Task: estimate the r²SCAN+rVV10 result for triclinic PbRuF₇ (space group P1̄).
Answer: largest local spin moment inside an integration sphere 1.60 μ_B

Task: estimate the DFT-r2SCAN result for tetragonal YMn₂Al₅ (space group I4/mmm).
Answer: largest local spin moment inside an integration sphere 3.24 μ_B

Q: What does r²SCAN+rVV10 give for rhombohedral Ag₂OsBr₆ (space group R3̄)?
A: The largest local spin moment inside an integration sphere is 1.14 μ_B.

Q: What does r²SCAN+rVV10 give for monoclinic CrPSe₃S (space group C2/m)?
A: The largest local spin moment inside an integration sphere is 2.79 μ_B.

Q: What does r²SCAN+U give for monoclinic Cu₂InRuO₆ (space group C2/c)?
A: The largest local spin moment inside an integration sphere is 1.30 μ_B and the energy of the most stable non-altermagnetic spin configuration with respect to the most stable altermagnetic one is -50 meV per magnetic atom.

Task: estimate the DFT-r2SCAN result for trigonal Zn₃MnS₄ (space group P3m1).
Answer: largest local spin moment inside an integration sphere 4.10 μ_B

Q: What does DFT-r2SCAN give for orthorhombic NaCmSiO₄ (space group Pnma)?
A: The largest local spin moment inside an integration sphere is 6.36 μ_B and the energy of the most stable non-altermagnetic spin configuration with respect to the most stable altermagnetic one is 0.0 meV per magnetic atom.

Task: estimate the DFT-r2SCAN result for Ti6ZnIn (space group P4/mmm).
Answer: largest local spin moment inside an integration sphere 0.68 μ_B and energy of the most stable non-altermagnetic spin configuration with respect to the most stable altermagnetic one -41 meV per magnetic atom

Q: What does DFT-r2SCAN give for EuPd2As2 (space group I4/mmm)?
A: The largest local spin moment inside an integration sphere is 6.80 μ_B.

Q: What does DFT-r2SCAN give for TaCoIrPt (space group Pmmm)?
A: The largest local spin moment inside an integration sphere is 1.59 μ_B.

Q: What does r²SCAN+U+rVV10 give for monoclinic CsLiMnCl₄ (space group P2₁/m)?
A: The largest local spin moment inside an integration sphere is 4.32 μ_B.

Q: What does DFT-r2SCAN give for tetragonal Ru₂VGe (space group P4/mmm)?
A: The largest local spin moment inside an integration sphere is 1.02 μ_B.